Computed values

When LiBaSb (P6$_3$/mmc, no. 194) is calculated with evGW0 from r2SCAN, the least direct gap by evGW0 is 1.92 eV.